When TaNi₆Sn [P4/mmm, tetragonal] is calculated with DFT-PBEsol, the volume of the conventional unit cell (Z = 1) is 97.38 Å³.
We ran r2SCAN+rVV10 on defect chalcopyrite ZnGa₂S₄ [I4̄, tetragonal] and found that its volume of the conventional unit cell is 288.1 Å³ and its number of formula units Z is 2.
When RuO₂ [P4₂/mnm, tetragonal] is calculated with GFN1-xTB (tight binding), the volume of the conventional unit cell is 63.31 Å³, the number of atoms in the cell is 6 and the volume per atom is 10.55 Å³.
When La3Y3Bi3Te2Se [Cm] is calculated with r2SCAN+D3(BJ)-ATM, the volume of the conventional unit cell is 757.5 Å³ and the number of atoms in the cell is 24.